DFT results

Ga2CoMn (space group R-3m, #166); r2SCAN; volume of the unit cell (hexagonal axes): 167.2 Å³; number of formula units Z: 3; volume per atom: 13.93 Å³
MgCa2N6C6O6 (space group R-3, #148); MACE-MPA-0 (machine-learned potential); volume of the unit cell (hexagonal axes, 63 atoms): 653.0 Å³
Rh6YP4 (space group P-6, #174); r2SCAN; cell volume V: 157.5 Å³; number of formula units Z: 1
TiAl3-type Pt3Ta; r2SCAN+rVV10; unit cell volume: 123.5 Å³; number of atoms in the cell: 8; volume per atom: 15.43 Å³
TiSiC2 (space group P3m1, #156); WC; unit cell volume (4 atoms): 46.21 Å³
In4BP5 (space group R3m, #160); HSE12; cell volume (hexagonal axes): 683.2 Å³; number of formula units Z: 3; volume per atom: 22.77 Å³
ScZrV2Sb2 (space group I4mm); HSE06; unit cell volume (12 atoms): 229.3 Å³
Ba3NBi (space group P63/mmc); r2SCAN; cell volume (Z = 2): 343.6 Å³
LuLiO2 (space group Pnma, #62); r2SCAN; unit cell volume: 186.6 Å³; number of atoms in the cell: 16
CeFe4As12 (space group Im-3); r2SCAN; volume of the conventional unit cell: 565.4 Å³; number of formula units Z: 2; volume per atom: 16.63 Å³
WNbO2F6 (space group Cm, #8); r2SCAN+rVV10; unit cell volume (20 atoms): 293.8 Å³; volume per atom: 14.69 Å³
Nb6Zr20CaN27 (space group Fm-3m, #225); PBEsol; volume of the unit cell: 2490 Å³; number of formula units Z: 4